KNa2BiO4 [P2/c], against: water / G0W0 from r²SCAN / one-shot GW band gap 3.51 eV
Ni(111) on Si3N4(0001) (α-silicon nitride type) / r²SCAN+rVV10 with HSE06 band edges / electron Schottky barrier 3.82 eV
Ag2MgSiTe4 [I-42m], at 300 K / r²SCAN+rVV10 / frequency ω at which the normalized cumulative κL of 100 nm grains reaches 50% 39 cm-1 / frequency ω at which the normalized cumulative κL of 100 nm grains reaches 90% 95 cm-1
Cu6GeMoS8 [F-43m] / r2SCAN / bulk modulus B 86 GPa
c-Si, vacancy–lithium defect pair (V_Si–Li_i) / HSE06 (remark: the atom fills the vacancy) / trap level Et − Ev (1+/0) 0.15 eV / trap depth Ec − Et (1+/0) 0.99 eV / trap level Et − Ev (0/1-) 0.71 eV / trap depth Ec − Et (0/1-) 0.43 eV / trap level Et − Ev (1-/2-) 0.96 eV / trap depth Ec − Et (1-/2-) 0.18 eV
BaMnGe2Cl8 [P-1] / r²SCAN+U+rVV10 / formation energy relative to the convex hull 58 meV/atom / calculated density 3.18 g/cm³
In4Sn3O12 [P1], temp. 300 K / r2SCAN / median mean free path of heat-carrying phonons 34 nm / median vg of heat-carrying phonons 3.2 km s⁻¹ / median lifetime of the phonons responsible for heat conduction 11 ps
Hf2V2Rh [I4/mmm] / r2SCAN / occupation n_5d per Hf atom 3.0 / band center ε_5d − EF of occupied Hf states -2.32 eV / occupation n_3d per V atom 3.9 / band center ε_3d − EF of occupied V states -1.39 eV / occupation n_4d per Rh atom 8.3 / band center ε_4d − EF of occupied Rh states -3.29 eV
Ag2Zn2InGa [Pm] / r2SCAN / ΔEf 0.1 eV atom⁻¹
Cs2Tl3InBr6 [C2/m] / HSE06 / calculated min. direct gap 3.15 eV / calculated Eg (with SOC) 2.99 eV / calculated minimum direct band gap with spin-orbit coupling 3.01 eV
Cr2GeC MAX phase [P6_3/mmc] / r²SCANh / single-crystal elastic constant C33 255 GPa / single-crystal elastic constant C44 104 GPa / single-crystal elastic constant C66 93.7 GPa
HgZn2Te3 [P3m1], [1-100]–[11-20] shear strain: +2.4% / r2SCAN / min. optical phonon freq. at Γ (imag. as negative) 23.98 cm-1
BaInAu2Zn [I-4m2] / PBEsol / N(E) within ~0.2 eV of EF 0.548 states/eV per atom / Hill shear modulus 15.95 GPa / Hill Young's modulus EH 44.28 GPa / single-crystal elastic constant C11 85.15 GPa / single-crystal elastic constant C12 47.77 GPa / single-crystal elastic constant C13 61.16 GPa
Ti4ZnN2 [Cmcm] / r2SCAN / calculated density 5.51 g/cm³ / decomposition energy (negative if stable) 16 meV/atom / atomisation energy per atom 5.54 eV atom⁻¹ / N(EF) 0.34 per eV per atom
LiYOSe [P4/nmm] / r2SCAN / mh (∥ ab) 0.54 m0 / m*h,∥c 1.8 m0
In7NP6 [R3m] / PBEsol / Hill shear modulus 31.02 GPa / Hill Young's modulus EH 81.13 GPa / single-crystal elastic constant C11 115.7 GPa / single-crystal elastic constant C12 49.56 GPa / single-crystal elastic constant C13 42.41 GPa / single-crystal elastic constant C33 133.6 GPa
La2GaSi3 [Imm2] / r2SCAN / average volume per atom 22 Å3/atom
CuInSiS4 [I-4], self-trapped hole (STH) / r2SCAN / energy gain upon self-trapping 0.05 eV / level position above the VBM 0.25 eV / distortion energy E_dist 0.20 eV
RbPrS2 [R-3m] / r²SCAN+rVV10 (remark: 4f levels left out) / formation energy relative to the convex hull 0.0 meV/atom / calculated density 4.08 g/cm³
Ag4Zn4Ga [I4/mmm] / r2SCAN / width of the photon-energy range with hyperbolic dispersion 0.00 eV / mean ε2 over 800–2500 nm (interband only, no Drude term) 44
Ir1.5Al2.5C3 [R-3m], chemically disordered alloy / r2SCAN (remark: The cell didn't keep the structure that is given, since its atoms lie 0.32 Å (rms) from their sites, so its values are those of a distorted form) / ΔEf 0.3 eV atom⁻¹
Na5GdMo4O16 [I4_1/a] / HSE06 / calculated band-gap energy 5.4 eV
Nd2Ni2In [P4/mbm], (100) slab, Nd termination above Ni / r2SCAN / perpendicular relaxation of the outermost neodymium atoms away from the slab's central plane -0.09 angstrom
NaGdTiMoO6 [P2_1] / r²SCAN+U (remark: the magnetic order is undecided) / net magnetic moment μ 0.0 μB per atom